Formula  Symmetry  System  Method  Result
KNaRuF6  P-31c  -  DFT (r2SCAN)  electron density-of-states effective mass 15 m_0; effective density of states in the conduction band at 300 K 1.4e+21 per cm³; energy separation to the next conduction band of the same spin 0.00 eV; separation between the spin-up and spin-down conduction band minima 1.91 eV; density of states effective mass of holes 16 m_0; effective density of states in the valence band at 300 K 1.5e+21 per cm³
AlC4Ti3  #221  (210) surface plane, terminated by a half-occupied layer of Ti2C2, with TiAlC2 beneath  DFT (r2SCAN)  work function φ 4.45 eV
C2Hf3N  #71  -  DFT (r2SCAN)  electric field gradient V_zz at C 0.19 ×10²¹ V/m²; (V_xx − V_yy)/V_zz at the C site 0.66; electric field gradient V_zz at N 0.48 ×10²¹ V/m²; (V_xx − V_yy)/V_zz at the N site 0.75; magnitude of the N quadrupole coupling constant 0.238 MHz; highest zero-field quadrupole resonance frequency of the N nuclei 0.223 MHz
CoNiTi2  #123  -  DFT (r2SCAN)  shortest Ti–Co bond length 2.59 Å; shortest Ti–Ni bond length 2.59 Å